Computed values

formula & symmetry & system & method & mean in-plane stress, positive in tension [GPa] \\
\hline
rhombohedral InSc3N4 & R3m, no. 160 & +3.6% biaxial strain in the (0001) plane & GGA-PBEsol & 8.547 \\
cubic CoPt7 & Fm-3m, no. 225 & +1% biaxial strain in the (001) plane & LDA & 3.181 \\